According to r2SCAN, Lu₂Pd₂In (#127) has a reflectance (450 nm) of 50 %, a reflectance (550 nm) of 52 %, a reflectance (633 nm) of 57 % and a reflectance (650 nm) of 59 %.
At the r2SCAN level, B₃AsO₆ (#5) (remark: signs depend on the cell's orientation) shows an electrons' part of the Pockels coefficient (r43) of -0.37 pm/V, an electrons' part of the Pockels coefficient (r63) of 0.47 pm/V, an electrons' part of the Pockels coefficient (r41) of 0.51 pm/V, an electrons' part of the Pockels coefficient (r61) of 0.24 pm/V, an electrons' part of the Pockels coefficient (r32) of -0.27 pm/V and an electrons' part of the Pockels coefficient (r12) of 0.24 pm/V.